Task: estimate the r²SCAN+U result for monoclinic CrZn<sub>2</sub>F<sub>6</sub> (P2<sub>1</sub>/c).
Answer: elastic constant (C11) 128 GPa, elastic constant (C12) 39.8 GPa, elastic constant (C13) 57.3 GPa, elastic constant (C22) 57.6 GPa, elastic constant (C23) 53.2 GPa and elastic constant (C33) 109 GPa

Q: What does r²SCAN give for monoclinic PuTl<sub>2</sub>Li<sub>2</sub>S<sub>4</sub> (C2/m)?
A: The other spins edge below the valence band top is 0.29 eV and the other spins edge above the conduction band bottom is 1.18 eV.

Q: What does HSE06 with spin–orbit coupling give for monoclinic In<sub>2</sub>BaP<sub>2</sub> (P2<sub>1</sub>/m)?
A: The undoped conductivity over relaxation time (best conducting, 600 K) is 0.00090 ×10¹⁸ per Ω m s, the undoped conductivity over relaxation time (best conducting, 900 K) is 0.035 ×10¹⁸ per Ω m s, the undoped conductivity over relaxation time (second, 600 K) is 0.00044 ×10¹⁸ per Ω m s, the undoped conductivity over relaxation time (second, 900 K) is 0.015 ×10¹⁸ per Ω m s, the undoped conductivity over relaxation time (third, 600 K) is 0.00011 ×10¹⁸ per Ω m s and the undoped conductivity over relaxation time (third, 900 K) is 0.0041 ×10¹⁸ per Ω m s.

Q: What does r²SCAN give for cubic ZnNiCoTi (F-43m) (remark: metallic, and in good metals electrons carry most of the heat)?
A: The bulk over shear modulus is 2.00, the longitudinal sound speed is 6.03 km/s, the transverse sound speed is 3.30 km/s, the mean sound speed is 3.68 km/s, the Debye temperature is 475 K and the minimum lattice thermal conductivity is 1.3 W/(m K).

Q: What does PBEsol give for tetragonal WZnPb<sub>2</sub>O<sub>6</sub> (I4/m) (P = 3 GPa)?
A: The volume is 12.4 Å³ per atom.

Q: What does HSE06 give for a (010)-cut slab of Ni<sub>3</sub>Pt<sub>3</sub>Co (roughly 7 angstroms thick, using the ordered phase's crystallographic axes, outermost platinum atoms replaced by palladium)?
A: The theoretical band gap is 0.00 eV.

Task: estimate the r²SCAN result for Ca3MgAg (P21/m).
Answer: states at the Fermi level 0.73 per eV per atom

Q: What does r²SCAN give for tetragonal AgCo<sub>2</sub>Ti<sub>3</sub> (P4/mmm)?
A: The wavelength (dip in reflectance) is 540 nm and the reflectance (dip in reflectance) is 43 %.

Task: estimate the r²SCAN result for Ca3Ga8 (Immm).
Answer: resistivity times mean free path along worst axis 105 ×10⁻¹⁶ Ω m²

Q: What does r²SCAN+rVV10 give for rhombohedral Bi<sub>4</sub>La<sub>8</sub>SbTe<sub>3</sub> (R-3m)?
A: The resistivity times mean free path along worst axis is 27.0 ×10⁻¹⁶ Ω m².

Task: estimate the r²SCAN result for tetragonal AlMg<sub>2</sub>AgS<sub>4</sub> (I-42m) (evaluated at temperature T = 300 K).
Answer: cubic forces at classical thermal displacements percent of harmonic 21, four phonon percent of heat carrying phonons scattering 25 and tunnelling percent of conductivity 5

Q: What does r²SCAN give for AlB2-type ScB<sub>2</sub> (P6/mmm)?
A: The theoretical band gap is 0.00 eV.
As measured, ScB2 (P6/mmm) has a band gap of 0 eV (a metal, no gap).

Q: What does r²SCAN give for a (105)-oriented tetragonal Cr<sub>2</sub>V surface (I4/mmm)?
A: The work function is 4.01 eV.

Task: estimate the r²SCAN result for orthorhombic NiSi (Pmmn).
Answer: percent change of axes for 1 percent of volume (a) 0.85, percent change of axes for 1 percent of volume (b) 0.01 and percent change of axes for 1 percent of volume (c) 0.13

Q: What does SG4 give for NaGaSe2S (Cm)?
A: The lowest optical phonon at the zone centre (negative if imaginary) is -163.6 cm⁻¹.

Task: estimate the r²SCAN result for orthorhombic PdCo<sub>5</sub> (Cmmm).
Answer: formation energy 0.05 eV per atom

Q: What does r²SCAN+rVV10 give for the tetragonal ZrO<sub>2</sub>(001)/pyrochlore Ca<sub>2</sub>Nb<sub>2</sub>O<sub>7</sub>(110) interface, coincidence cell 2?
A: The work of separation is 1.15 J/m², the shortest distance across is 1.99 Å and the interface dipole is 1.23 eV.

Q: What does Boltzmann equation in r²SCAN, with Sc's mass set to 138.9 give for Sc2TiO5 (Cmc21) (temperature: 300, mass of: Sc, mass: 138.9)?
A: The mean lattice thermal conductivity at 300 K by the Boltzmann equation in r2SCAN, with one element's mass changed is 7.59 W/(m K), the lattice thermal conductivity in its best direction at 300 K by the Boltzmann equation in r2SCAN, with one element's mass changed is 8.72 W/(m K), the lattice thermal conductivity in its worst direction at 300 K by the Boltzmann equation in r2SCAN, with one element's mass changed is 5.81 W/(m K), the ratio of the best direction's lattice thermal conductivity to the worst's at 300 K by the Boltzmann equation in r2SCAN, with one element's mass changed is 1.50, the mean lattice thermal conductivity with one isotope of each element at 300 K by the Boltzmann equation in r2SCAN, with one element's mass changed is 7.59 W/(m K) and the mean width of the phonons, as a share of their frequency, at 300 K by the Boltzmann equation in r2SCAN, with one element's mass changed is 2.46 %.

Q: What does r²SCAN shifted to the HSE06 gap give for orthorhombic MnLiS<sub>2</sub> (Pnnm)?
A: The theoretical onset above band gap is 0.41 eV, the onset of direct absorption at 10 per μm is 1.93 eV, the direct absorption at 589 nm is 33 per μm and the efficiency of an ideal solar cell 0.5 μm thick by direct absorption is 18.1 %.

Task: estimate the PBEsol result for wurtzite GaN (P6<sub>3</sub>mc).
Answer: lowest optical phonon at the zone centre (negative if imaginary) 136.4 cm⁻¹, mean lattice thermal conductivity at 300 K 222.0 W/(m K), lattice thermal conductivity across the c axis at 300 K 222.8 W/(m K), lattice thermal conductivity along the c axis at 300 K 220.5 W/(m K) and mean lattice thermal conductivity at 300 K with a single isotope of each element 301.8 W/(m K)
In experiments on it, the thermal conductivity is 210 W/(m K) (hexagonal), the thermal conductivity is 2 W/(cm K), or 200 W/(m K) (single crystal, 1e+18 carriers per cm³, in the basal plane, 298 K, n-type, laser flash) and the thermal conductivity is 200 W/(m K) (along c).

Task: estimate the r²SCAN result for tetragonal PdRhNb<sub>2</sub> (P4/mmm).
Answer: nearest neighbours (Nb–Nb) 2.82 Å and nearest neighbours (Rh–Pd) 2.82 Å

Task: estimate the r²SCAN result for monoclinic Al<sub>2</sub>Ga<sub>2</sub>GeO<sub>8</sub> (C2/m).
Answer: elastic constant (C46) -2.2 GPa

Q: What does r²SCAN with HSE06 band edges give for La on Ca's site in CaGeO3 wollastonite (P-1) (site 2i at 0.26 0.43 0.71)?
A: The transition level above valence band (+1/0) is 4.31 eV.

Q: What does r²SCANh give for hexagonal BaS (P6<sub>3</sub>/mmc)?
A: The theoretical smallest direct gap is 3.155 eV.
Experiment gives BaS (phase not stated) a smallest direct gap of 3.94 eV (2 K, at X).

Q: What does PBEsol give for L12 Fe3Pt (Pm-3m) (spins up-up-down)?
A: The magnetic moment is 0.87 μB per atom.
In the lab, Fe3Pt (Cu3Au (L1_2) type, ordered, Pm-3m) shows a saturation moment per atom of 2.2 μB (extrapolated to 0 K, magnetization).

Q: What does HSE06 give for triclinic CaGe<sub>2</sub>O<sub>5</sub>?
A: The theoretical band gap is 4.63 eV.

Task: estimate the r²SCAN result for the CuGa<sub>2</sub>/3C-SiC(110) metal-semiconductor junction.
Answer: interface energy 2.09 J/m²

Task: estimate the r²SCAN+rVV10 result for hexagonal NbK<sub>6</sub>As<sub>4</sub> (P6<sub>3</sub>mc).
Answer: magnetisation 0.031 T and spin polarisation at Fermi level -99 %

Q: What does r²SCAN give for C11b MoSi<sub>2</sub> (evaluated at temperature T = 300 K)?
A: The frequency below which heat is carried (50%) is 180 cm-1 and the frequency below which heat is carried (90%) is 320 cm-1.

Q: What does mBEEF give for Sc3Rh2 (P-3m1) (on the lattice of Sc3Pt2)?
A: The density of states within about 0.2 eV of the Fermi level is 0.775 states/eV per atom.

Task: estimate the PBEsol result for cubic ordered Zr<sub>0.5</sub>Ti<sub>0.5</sub>Zn<sub>2</sub> (F-43m) (biaxially strained by +2.25% in the (001) plane).
Answer: volume 15.7 Å³ per atom

Task: estimate the r²SCAN result for hexagonal ZnPdEr (P-62m).
Answer: wavelength (dip in reflectance) 520 nm and reflectance (dip in reflectance) 46 %